Task: estimate the r2SCAN+rVV10 result for GaPH2S4 (P1).
Answer: unit-cell volume 163.6 Å³ and number of atoms in the cell 8

Q: What does PET-OMAD-S+D3(BJ) (machine-learned potential) give for Al4InPAs4 (Cm)?
A: The unit-cell volume (20 atoms) is 452.9 Å³.

Task: estimate the SevenNet-0 (machine-learned potential) result for CrB-type YSi (Cmcm).
Answer: unit-cell volume (Z = 4) 174.2 Å³

Q: What does MACE-MPA-0 (machine-learned potential) give for Bi5SbWO12 (P1)?
A: The unit-cell volume is 300.3 Å³ and the number of atoms in the cell is 19.

Task: estimate the r2SCAN+rVV10 result for Al4MgAgLa (P4/mmm).
Answer: unit-cell volume (7 atoms) 147.3 Å³

Q: What does DFT (r2SCAN) give for Pt2IrLa8 (C2/m)?
A: The unit-cell volume is 726.2 Å³ and the number of atoms in the cell is 22.

Task: estimate the MACE-MPA-0 (machine-learned potential) result for AuAgNb (P63/mmc).
Answer: unit-cell volume (Z = 2) 104.6 Å³

Q: What does DFT-PBE give for YbLaO2 (R-3m)?
A: The unit-cell volume (hexagonal axes) is 185.5 Å³ and the number of atoms in the cell is 12.